Computed values

| Formula | Symmetry | System | Functional | Transition level above valence band (+1/0) [eV] | Transition level below conduction band (+1/0) [eV] | Transition level above valence band (0/-1) [eV] | Transition level below conduction band (0/-1) [eV] |
|---|---|---|---|---|---|---|---|
| Sr(NO3)2 | Pa-3 | Cl on O's site | HSE06 | 2.41 | 3.47 | 2.96 | 2.92 |